First-principles data

| crystal | space group | theory | result |
|---|---|---|---|
| Mo5 Nb6 V1 | Immm, #71 | r²SCAN | cell volume 398.9 Å³; number of atoms in the cell 24 |
| SrCoSc2S6 | Cm | r²SCAN | volume of the unit cell (Z = 16) 3141 Å³; volume per atom 19.63 Å³ |
| Ag2 Co3 Cu1 | C2/m, #12 | GGA-PBEsol | volume of the conventional unit cell 153.9 Å³; number of atoms in the cell 12 |
| Cd4 S3 Se1 | Pm, #6 | r²SCAN | unit cell volume 210.4 Å³; number of atoms in the cell 8 |
| Na1 S4 Si1 Y1 | P2₁/m, #11 | r²SCAN | cell volume V 315.8 Å³; number of formula units Z 2 |
| CsMnVO4 | P63 | r2SCAN+U | conventional cell volume 269.4 Å³; number of atoms in the cell 14 |
| Ba1 Bi1 Ca1 O6 Sb1 | R3, #146 | r²SCAN | volume of the unit cell (hexagonal axes, 30 atoms) 448.6 Å³ |
| Ir3 Ni1 Y4 | Pmmm, #47 | r²SCAN | conventional cell volume 158.1 Å³; number of formula units Z 1 |